r²SCAN+U+rVV10 gives (NH4)2VOF4·H2O (P21/c) a total spin moment of 1.00 μB per formula unit. r²SCANh gives AlLiTe2 (I-42d) a total spin moment of 0.00 μB per formula unit. r2SCAN meta-GGA gives AlPtMn2 (Pmn21) a net magnetic moment of 0.23 μB/formula unit. r2SCAN meta-GGA gives Nb3CaLiO6 (P-6c2) a total magnetic moment per formula unit of 0.00 μB. DFT (PBEsol) gives Pd3FeMn2 (Pmmm) (remark: not the ground state; doubtful) a net magnetic moment of 11.71 μB per formula unit. r²SCAN+rVV10 gives ThCs2Se3 (C2/m) a net moment per formula unit of 0.00 μB. DFT (PBEsol) predicts that AlPd3Ca2 (R-3m) has a total spin moment per formula unit of 0.00 μB. r²SCAN+rVV10 gives Rh7Mg4Sb6 (Im-3m) a magnetic moment of 0.00 μB per formula unit. r2SCAN meta-GGA gives Zn5Rh2 (R-3m) a net magnetic moment of 0.00 μB per formula unit. r2SCAN meta-GGA predicts that Be2TiO4 (C2/c) has a total spin moment of 0.00 μB per formula unit. r²SCAN+rVV10 gives SnSiS3 (C2/c) a magnetic moment per formula unit of 0.00 μB. DFT (PBE) gives TaAgF6 (P42/mcm) a M_tot of 0.00 μB per formula unit. r2SCAN meta-GGA predicts that PtBa (Pm-3m) has a magnetic moment per formula unit of 0.00 μB. HSE06 hybrid DFT predicts that ZrCa2O4 (Pbam) has a total magnetic moment of 0.00 μB/formula unit. r²SCAN+U+rVV10 gives MoSe2Cl12 (Fdd2) a net magnetic moment of 2.00 μB/formula unit. r2SCAN meta-GGA gives FeMg2Ba2F10 (C2/m) (remark: another spin order may be lower) a total spin moment per formula unit of 4.00 μB. DFT (PBEsol) predicts that CoRhFeSi (F-43m) has a net moment per formula unit of 4.75 μB. r2SCAN meta-GGA predicts that MgCdO2 (I-42d) has a net moment per formula unit of 0.00 μB. r2SCAN meta-GGA predicts that Ti4Sr4O11 (Amm2) (remark: the magnetic order is undecided) has a total spin moment of 1.89 μB/formula unit. r²SCAN+rVV10 gives Cs2AsTe3 (P21/c) a total spin moment per formula unit of 0.00 μB. v2-sregTM gives In5MnYb (P4/mmm) (remark: 4f moments left out; another spin order may be lower) a net moment per formula unit of 3.20 μB. r2SCAN meta-GGA gives Li2Si2O5 (Aem2) a total spin moment of 0.00 μB per formula unit. r²SCAN+U gives CoTiWO6 (P-31c) a total spin moment of 0.00 μB per formula unit. r2SCAN meta-GGA gives Os2ZrSn (Fm-3m) a total spin moment of 0.00 μB/formula unit. DFT (PBEsol) gives Fe4Co (R-3m) a net magnetic moment per f.u. of 11.76 μ_B. r²SCAN+U predicts that Cu2Ti5O11 (C2/m) has a total spin moment of 0.00 μB/formula unit. r²SCAN+U predicts that PtNiDyO4 (P-1) (remark: 4f moments left out) has a magnetic moment per formula unit of 0.26 μB. DFT (PBEsol) predicts that FePtNi (P-6m2) (remark: another spin order may be lower) has a total spin moment per formula unit of 3.83 μB. r2SCAN meta-GGA gives Sc2AsSe (P63/mmc) a total spin moment per formula unit of 0.00 μB. DFT-LDA gives Fe2O3 (R-3c) (remark: doubtful: the run may have ended in a false, metastable or unconverged electronic or spin state; other calculations of this phase find no net moment) a total spin moment of 2.00 μB per formula unit. r²SCAN+rVV10 gives rhabdophane-type LaPO4 a net moment of 0.00 μB/formula unit. r²SCAN+U predicts that CoF4 (Cccm) has a net magnetic moment of 0.00 μB/formula unit.